DFT results

formula	space group	functional	gravimetric heat capacity (T = 300 K) [J/(g K)]	electronic part of the specific heat [J/(mol K)]
cubic AlC4Ti3	Pm-3m, No. 221	DFT-r2SCAN	0.668	1.6
cubic Cu3Mn	Pm-3m, No. 221	DFT-r2SCAN	0.401	1.2
rhombohedral Al2C3Ti5	R-3m, No. 166	DFT-r2SCAN	0.587	2
orthorhombic CGeV3	Cmcm, No. 63	DFT-r2SCAN	0.442	2.0
MnAl6	Cmcm	DFT-r2SCAN	0.736	1.4
orthorhombic B2Ir2Nd	Fddd, No. 70	DFT-r2SCAN	0.192	1.5
AlB2-type YB2	P6/mmm	DFT-r2SCAN	0.502	0.6
rhombohedral AgInSe2	R-3m, No. 166	DFT-r2SCAN	0.271	0.4
fcc Ca	-	DFT-r2SCAN	0.637	0.8
L10 FePd	-	DFT-r2SCAN	0.307	0.8
D019 Co3W	P6_3/mmc, No. 194	DFT-r2SCAN	0.262	1.6